With HSE06, we obtain for Ca2SnGeTe4 (space group P2/m) a unit-cell volume of 250.7 Å³ and a number of formula units Z of 1. Calculations on HfPd5Si (space group Cmmm) with PET-OMAD-S (machine-learned potential) yield a unit-cell volume (Z = 2) of 213.8 Å³. With r2SCAN+U, we obtain for HgFeF5 (space group Immm) a unit cell volume (Z = 2) of 212.1 Å³. With LDA, we obtain for MgSnGe2As4 (space group Cm) a volume of the conventional unit cell of 377.4 Å³ and a number of atoms in the cell of 16. With r2SCAN+U, we obtain for Ba2V3O9 (space group P21) a unit-cell volume of 418.3 Å³ and a number of formula units Z of 2. With PBE, we obtain for SnGe (space group Pmma) a unit cell volume of 119.9 Å³ and a number of atoms in the cell of 4. Calculations on C3H7PO2 (space group P-1) with r2SCAN+D3(BJ) yield a cell volume V (Z = 2) of 264.0 Å³. Calculations on MgZn3S2Te2 (space group Pm) with PET-OMAD-S (machine-learned potential) yield a unit cell volume of 193.8 Å³, a number of formula units Z of 1 and a volume per atom of 24.22 Å³. Calculations on Ba2CdS3 (space group Pnma) with r2SCAN yield a unit cell volume of 687.1 Å³, a number of formula units Z of 4 and a volume per atom of 28.63 Å³. Calculations on Sr2LaIrO6 (space group R-3) with PBE yield a cell volume (hexagonal axes) of 455.6 Å³ and a number of formula units Z of 3. With PBEsol, we obtain for WTi2ZrC4 (space group R3m) a unit cell volume (hexagonal axes) of 255.1 Å³, a number of atoms in the cell of 24 and a volume per atom of 10.63 Å³. With PBE+D3(BJ), we obtain for Re2S2SeTe (space group P3m1) a unit cell volume (6 atoms) of 115.8 Å³ and a volume per atom of 19.31 Å³. With r2SCAN, we obtain for La4MgNi (space group F-43m) a unit cell volume (Z = 16) of 2915 Å³. Calculations on V2RhC (space group R3m) with PET-OMAD-S (machine-learned potential) yield a cell volume (hexagonal axes) of 133.7 Å³ and a number of atoms in the cell of 12. With r2SCAN, we obtain for Ra2AcPaO6 (space group Fm-3m) a unit cell volume of 786.4 Å³ and a number of atoms in the cell of 40. With r2SCAN, we obtain for Ba8PtHf7O24 (space group P-3m1) a cell volume (Z = 1) of 593.2 Å³ and a volume per atom of 14.83 Å³. With r2SCAN, we obtain for MgSc2N (space group P63/mmc) a cell volume (Z = 2) of 142.8 Å³. Calculations on TiMnGa2 (space group P4/mmm) with r2SCAN yield a conventional cell volume (4 atoms) of 59.24 Å³. With PBE, we obtain for L12 MnZn3 (space group Pm-3m) (remark: not the ground state) a unit cell volume of 55.08 Å³ and a number of atoms in the cell of 4. Calculations on Nb3I6F (space group Cmce) with r2SCAN+rVV10 yield a cell volume of 2710 Å³ and a number of formula units Z of 8. Calculations on Ba2Ga3Si (space group P-6m2) with optPBE-vdW yield a cell volume V of 170.7 Å³, a number of formula units Z of 1 and a volume per atom of 28.45 Å³. With r2SCAN, we obtain for YZr4O9 (space group P1) a cell volume of 171.9 Å³ and a number of atoms in the cell of 14. With WC, we obtain for CsCl-type LaIn (space group Pm-3m) a unit-cell volume (2 atoms) of 59.08 Å³. Calculations on MgInNO (space group Pmc21) with r2SCANh yield a unit cell volume of 110.4 Å³ and a number of formula units Z of 2.